orthorhombic In3SbTe2 (No. 71), P = 0.5 GPa
functional: HSE06
near-Fermi-level density of states (DOS, window half-width ≈ 0.2 eV): 0.253 states/eV per atom

orthorhombic Zn4Sr2Ba (No. 71), (100) surface plane, 11.0 Å thin film
functional: r2SCAN+SOC
near-Fermi-level density of states (DOS, window half-width ≈ 0.2 eV): 0.903 states/eV per atom

B4AlSb3As2 (Imm2)
functional: TASK
near-Fermi-level density of states (DOS, window half-width ≈ 0.2 eV): 0.052 states/eV per atom

tetragonal Au2LaSbAs (No. 129)
functional: HSE06
near-Fermi-level density of states (DOS, window half-width ≈ 0.2 eV): 0.211 states/eV per atom

A15 W
functional: rev-vdW-DF2
remark: doubtful
near-Fermi-level density of states (DOS, window half-width ≈ 0.2 eV): 0.311 states/eV per atom

orthorhombic Ga2Co3Ge2 (No. 71), (100) surface plane, 7.8 Å thin film
functional: HSE06
near-Fermi-level density of states (DOS, window half-width ≈ 0.2 eV): 0.424 states/eV per atom

AlB2-type TiB2, +2.4% biaxial strain in (10-10), no Poisson relaxation
functional: PBEsol
near-Fermi-level density of states (DOS, window half-width ≈ 0.2 eV): 0.139 states/eV per atom
total energy per atom referenced to zero strain: 19.50 meV per atom
average in-plane stress (σ_xx + σ_yy)/2 (tensile > 0): 14.72 GPa

tetragonal Ir3Ru3MoTi (No. 99), constrained to the TiMoRu3Ni3 lattice
functional: r2SCAN
near-Fermi-level density of states (DOS, window half-width ≈ 0.2 eV): 0.677 states/eV per atom

monoclinic GaNi4Nb (No. 12), (010)-plane biaxial strain: +2%
functional: HSE06
remark: doubtful: it relaxed to a cell whose proportions differ from the given one's by over 8%
near-Fermi-level density of states (DOS, window half-width ≈ 0.2 eV): 0.440 states/eV per atom
total energy per atom referenced to zero strain: 3.552 meV per atom
average in-plane stress (σ_xx + σ_yy)/2 (tensile > 0): 2.142 GPa

NbNi2Mg (P4/mmm)
functional: OFR2
near-Fermi-level density of states (DOS, window half-width ≈ 0.2 eV): 0.687 states/eV per atom
mean carrier speed at the Fermi energy: 3.363 10⁵ m/s

PdAu2 (C2/m)
functional: r2SCAN+SOC
near-Fermi-level density of states (DOS, window half-width ≈ 0.2 eV): 0.337 states/eV per atom

TaIr (Pnma), on the lattice of TaCo
functional: r2SCAN
near-Fermi-level density of states (DOS, window half-width ≈ 0.2 eV): 0.425 states/eV per atom

Ta4VMn5 (P4/mmm)
functional: BEEF-vdW
near-Fermi-level density of states (DOS, window half-width ≈ 0.2 eV): 0.290 states/eV per atom

Ti2Co2Cu (Immm)
functional: r2SCAN
near-Fermi-level density of states (DOS, window half-width ≈ 0.2 eV): 0.975 states/eV per atom

NbPt (P4/nmm), on the lattice of NbCu
functional: SCAN
near-Fermi-level density of states (DOS, window half-width ≈ 0.2 eV): 0.609 states/eV per atom

tetragonal In2AuPd (No. 123)
functional: HSE12
near-Fermi-level density of states (DOS, window half-width ≈ 0.2 eV): 0.203 states/eV per atom
mean carrier speed at the Fermi energy: 12.94 10⁵ m/s